Calculated properties

PBE+U run on K₂Ta₄Cr₂O₁₃ (#12) finished: unit cell volume = 622.9 Å³, number of formula units Z = 2